Calculated properties

* Ba3Sb2P4 (space group P4/mmm): r2SCAN highest magnetic moment on any atom 0.20 Bohr magnetons, volume magnetization μ0M 0.00 T, abs((N_↑ − N_↓)/(N_↑ + N_↓)) at EF 0.00 %, FM stabilisation energy against the most favourable competing order -30 meV per magnetic atom
* Mn3CoB4 (space group Pm): r2SCAN highest magnetic moment on any atom 2.28 Bohr magnetons, volume magnetization μ0M 1.20 T, abs((N_↑ − N_↓)/(N_↑ + N_↓)) at EF 31 %, FM stabilisation energy against the most favourable competing order 52 meV per magnetic atom
* yttrium cobalt silicide Y4CoSi2 (space group P-6): r2SCAN (remark: the magnetic order is undecided) highest magnetic moment on any atom 1.53 Bohr magnetons, volume magnetization μ0M 0.08 T, abs((N_↑ − N_↓)/(N_↑ + N_↓)) at EF 37 %, FM stabilisation energy against the most favourable competing order 3 meV per magnetic atom
* Zn3V2N5 (space group Cmc21): r2SCAN highest magnetic moment on any atom 0.56 Bohr magnetons, volume magnetization μ0M 0.00 T, FM stabilisation energy against the most favourable competing order -7 meV per magnetic atom
* ordered NbMnCo2Sb1.5As0.5 (space group C2): r2SCAN highest magnetic moment on any atom 3.91 Bohr magnetons, volume magnetization μ0M 0.47 T, abs((N_↑ − N_↓)/(N_↑ + N_↓)) at EF 100 %, FM stabilisation energy against the most favourable competing order 57.1 meV per magnetic atom
* intermetallic UPt6Pb (space group P4/mmm): r2SCAN (remark: the magnetic order is undecided) highest magnetic moment on any atom 1.75 Bohr magnetons, abs((N_↑ − N_↓)/(N_↑ + N_↓)) at EF 52 %
* cobalt nickel phosphide CoNi2P (space group I-4): r²SCAN+rVV10 highest magnetic moment on any atom 1.72 Bohr magnetons, volume magnetization μ0M 0.00 T, abs((N_↑ − N_↓)/(N_↑ + N_↓)) at EF 0.00 %, FM stabilisation energy against the most favourable competing order -12 meV per magnetic atom
* Cr2SnSe5 (space group Pca21): r²SCAN+rVV10 highest magnetic moment on any atom 2.91 Bohr magnetons, volume magnetization μ0M 0.00 T, FM stabilisation energy against the most favourable competing order -2 meV per magnetic atom
* Ce3CmO8 (space group Pm-3m): r2SCAN highest magnetic moment on any atom 5.81 Bohr magnetons, volume magnetization μ0M 0.00 T, FM stabilisation energy against the most favourable competing order -7 meV per magnetic atom
* HfMnNiZn2Ge4 (space group P-4m2): r2SCAN highest magnetic moment on any atom 3.30 Bohr magnetons, volume magnetization μ0M 0.00 T, abs((N_↑ − N_↓)/(N_↑ + N_↓)) at EF 0.00 %, FM stabilisation energy against the most favourable competing order -78 meV per magnetic atom
* intermetallic FePt4 (space group I4/m): r2SCAN highest magnetic moment on any atom 3.46 Bohr magnetons, volume magnetization μ0M 0.75 T, abs((N_↑ − N_↓)/(N_↑ + N_↓)) at EF 58 %, FM stabilisation energy against the most favourable competing order 73 meV per magnetic atom
* nickel cobalt aluminum oxide NiCoAlO4 (space group I-42d): r2SCAN highest magnetic moment on any atom 1.63 Bohr magnetons, volume magnetization μ0M 0.00 T, FM stabilisation energy against the most favourable competing order -6 meV per magnetic atom
* vanadium chromium germanide VCrGe2 (space group Pnma): r2SCAN highest magnetic moment on any atom 2.66 Bohr magnetons, volume magnetization μ0M 0.00 T, abs((N_↑ − N_↓)/(N_↑ + N_↓)) at EF 0.00 %, FM stabilisation energy against the most favourable competing order -132 meV per magnetic atom
* titanium aluminum carbide Ti4AlC2 (space group Cmcm): r2SCAN highest magnetic moment on any atom 0.24 Bohr magnetons, volume magnetization μ0M 0.00 T, abs((N_↑ − N_↓)/(N_↑ + N_↓)) at EF 0.00 %, FM stabilisation energy against the most favourable competing order -5 meV per magnetic atom
* B2 FeCo: r2SCAN highest magnetic moment on any atom 3.09 Bohr magnetons, volume magnetization μ0M 2.46 T, abs((N_↑ − N_↓)/(N_↑ + N_↓)) at EF 18 %, FM stabilisation energy against the most favourable competing order 339 meV per magnetic atom; vs measured: ordered moment 3.05 μB (ordered CsCl type, for Fe, approximate), saturation magnetisation 2.433 T (wairauite)
* intermetallic Li2Sr3Bi3 (space group Cmcm): r²SCAN+rVV10 (remark: the magnetic order is undecided) highest magnetic moment on any atom 0.08 Bohr magnetons, volume magnetization μ0M 0.04 T, abs((N_↑ − N_↓)/(N_↑ + N_↓)) at EF 4 %
* BaReO3 (space group P63/mmc): r2SCAN highest magnetic moment on any atom 1.15 Bohr magnetons, volume magnetization μ0M 0.00 T
* lithium tantalum selenide Li2Ta7Se12 (space group P-31m): r2SCAN (remark: the magnetic order is undecided) highest magnetic moment on any atom 0.83 Bohr magnetons, volume magnetization μ0M 0.04 T, abs((N_↑ − N_↓)/(N_↑ + N_↓)) at EF 57 %, FM stabilisation energy against the most favourable competing order 0.0 meV per magnetic atom
* intermetallic FePd2Al3 (space group P-3m1): r2SCAN highest magnetic moment on any atom 2.04 Bohr magnetons, volume magnetization μ0M 0.00 T, abs((N_↑ − N_↓)/(N_↑ + N_↓)) at EF 0.00 %, FM stabilisation energy against the most favourable competing order -58 meV per magnetic atom
* intermetallic UPd5Al2 (space group I4/mmm): r2SCAN (remark: the magnetic order is undecided) highest magnetic moment on any atom 2.31 Bohr magnetons, volume magnetization μ0M 0.23 T, abs((N_↑ − N_↓)/(N_↑ + N_↓)) at EF 66 %, FM stabilisation energy against the most favourable competing order 0.0 meV per magnetic atom
* scandium chromium molybdenum nitride Sc2CrMoN4 (space group Cc): r²SCAN+U highest magnetic moment on any atom 2.47 Bohr magnetons, volume magnetization μ0M 0.00 T
* iron nickel antimonide Fe3Ni2Sb4 (space group P42/m): r2SCAN highest magnetic moment on any atom 2.90 Bohr magnetons, volume magnetization μ0M 0.00 T, abs((N_↑ − N_↓)/(N_↑ + N_↓)) at EF 0.00 %, FM stabilisation energy against the most favourable competing order -4.2 meV per magnetic atom
* Pb2CrOsO6 (space group R-3): r²SCAN+U highest magnetic moment on any atom 2.33 Bohr magnetons, volume magnetization μ0M 0.00 T, FM stabilisation energy against the most favourable competing order -186 meV per magnetic atom
* Ni5Ga2Te2 (space group P-3m1): r2SCAN (remark: the magnetic order is undecided) highest magnetic moment on any atom 0.17 Bohr magnetons, volume magnetization μ0M 0.04 T, abs((N_↑ − N_↓)/(N_↑ + N_↓)) at EF 16 %, FM stabilisation energy against the most favourable competing order 1 meV per magnetic atom